DFT-r2SCAN predicts that VCrS3 (space group P2_1/m) has an electron effective mass mn* (density of states) of 1.3 m₀, an effective conduction band density of states (300 K) of 3.7e+19 cm^-3, an energy difference from the first conduction band to the next with the same spin of 0.03 eV, an effective mass of holes of 3.9 m₀, a hole density-of-states effective mass of 5.1 m₀ and an effective density of states for holes at T = 300 K of 2.9e+20 cm^-3.
DFT-r2SCAN predicts that Y3CrS6 (space group Pnnm) has an electron effective mass mn* (density of states) of 0.31 m₀, an effective conduction band density of states (300 K) of 4.4e+18 cm^-3, an energy difference from the first conduction band to the next with the same spin of 0.22 eV, a ΔE from CBM to opposite-spin CBM of 0.34 eV, an effective mass of holes of 0.78 m₀ and a hole density-of-states effective mass of 0.67 m₀.